Calculations on MoV₂O₈ [#8] with r²SCAN+rVV10 yield a calculated derivative of the smallest direct gap with respect to ln V of 2.73 eV and a bulk modulus of elasticity of 62.7 GPa.
With rVV10, we obtain for SnWMoSe6 [Cm] (on the lattice of SnWMoS6) a wavenumber of the lowest-lying optical phonon at the Brillouin zone centre (negative if imaginary) of 46.40 cm^-1.
With r2SCAN meta-GGA, we obtain for Zn₃Pd₂Hf₂ [#12] an optical dielectric constant (real part, 633 nm) of -5.7 and an Im(ε) at 633 nm of 17.
With r²SCAN+rVV10, we obtain for SbSeI (antimony selenoiodide) [#62] (calculated at 300 K) a frequency below which phonons contribute 50% of κL of 34 cm^-1 and a frequency below which phonons contribute 90% of κL of 94 cm^-1.